Compound & Space group & Functional & Remark & Result \\
\hline
NiPt & No. 166 & DFT-PBEsol & - & magnetic moment 1.01 μB/formula unit \\
SbTe & No. 164 & DFT-r2SCAN & - & net magnetic moment 0.00 μB/formula unit \\
MgFe3Al2 & P-3m1 & DFT-r2SCAN & - & magnetic moment 7.2 μB per formula unit \\
Ac4AsS3 & I4/mmm & DFT-r2SCAN & - & net magnetisation 0.00 μB per formula unit \\
FeNbS4 & No. 65 & DFT-PBEsol & - & net moment per formula unit 0.00 μB \\
YAg2ScO4 & P-31m & DFT-r2SCAN & - & net magnetisation 0.00 μB per formula unit \\
Sc4Zr3O12 & P-1 & r²SCAN+rVV10 & - & magnetic moment per formula unit 0.00 μB \\
CoNiO2 & P2/m & DFT-r2SCAN & - & magnetic moment 0.00 μB/formula unit \\
BNb2Pt6 & No. 140 & r²SCAN+rVV10 & - & net magnetic moment 0.00 μB per formula unit \\
ClGdO3Se & No. 62 & HISS & other calculations of this phase find no net moment & total spin moment per formula unit 7.00 μB \\
Ga4Mn2Sc & No. 139 & DFT-PBEsol & other calculations of this phase find no net moment & total spin moment 3.47 μB/formula unit \\
CoO6Sr2Tc & No. 2 & r²SCAN+U & the magnetic order is undecided & magnetic moment 2.0 μB per formula unit \\
H4MnNi & No. 65 & DFT-PBE & another spin order may be lower & net moment 3.31 μB/formula unit \\
Cu3Fe2Pt4 & No. 12 & DFT-r2SCAN & - & total magnetic moment 7.72 μB/formula unit \\
Ag2Gd & No. 139 & r²SCAN+rVV10 & - & magnetic moment 0.00 μB per formula unit \\
EuGe2Ru2 & No. 139 & DFT-r2SCAN & - & magnetic moment 6.94 μB/formula unit \\
Co3Cr3O8 & No. 166 & DFT-r2SCAN & another spin order may be lower & total magnetic moment per formula unit 3.00 μB \\
La3As2Se & Immm & DFT-r2SCAN & - & total spin moment per formula unit 0.00 μB \\
CaLi2RuSi & No. 129 & DFT-r2SCAN & - & total spin moment 0.00 μB/formula unit \\
Mn5FeP3 & Ama2 & DFT-PBE & - & net magnetic moment 3.52 μB per formula unit \\
Rb3K3Zn4Sn3Se13 & R3m & HSE06+D3 & - & total magnetic moment 0.00 μB per formula unit \\
NbCoRhIn & F-43m & DFT-r2SCAN & - & net moment per formula unit 2.0 μB \\
HfInN3Zn & No. 166 & DFT-r2SCAN & - & net magnetisation 0.00 μB per formula unit \\
Br3SbZn3 & No. 25 & r²SCAN+rVV10 & - & magnetic moment 0.00 μB/formula unit \\
CrFe2I6 & No. 12 & rVV10 & another spin order may be lower & magnetic moment per formula unit 10.39 μB \\
CoF4Li & No. 109 & r²SCAN+U & - & net moment per formula unit 0.00 μB \\
Rb2SiS3 & C2/m & DFT-HSE06 & - & total magnetic moment 0.00 μB per formula unit \\
MnCoP & P-62m & DFT-PBE & - & magnetic moment 2.94 μB per formula unit \\
Pt2Ru & No. 164 & DFT-r2SCAN & - & net magnetisation 0.00 μB per formula unit \\
cattierite (CoS2) & - & DFT-PBEsol & - & magnetic moment per formula unit 0.88 μB \\
kagome FeGe & - & r²SCANh & - & net moment 2.59 μB/formula unit \\
AgF6MoRb2 & No. 225 & DFT-PBE & - & total spin moment per formula unit 3.0 μB \\